Calculated properties

DFT (r2SCAN) predicts that YWN$_{3}$ (space group R3c, no. 161) (remark: signs depend on the cell's orientation) has a Pockels coefficient (r33) of 14.6 pm/V, a Pockels coefficient (r51) of 11.5 pm/V, a Pockels coefficient (r13) of 5.01 pm/V and a Pockels coefficient (r22) of 3.78 pm/V.

DFT (r2SCAN) gives ZnBeSe2 (space group Cm) (remark: signs depend on the cell's orientation) a Pockels coefficient (r11) of -1.08 pm/V, a Pockels coefficient (r42) of 0.86 pm/V, a Pockels coefficient (r31) of 0.66 pm/V, a Pockels coefficient (r23) of 0.66 pm/V, a Pockels coefficient (r33) of -0.63 pm/V and a Pockels coefficient (r53) of 0.58 pm/V.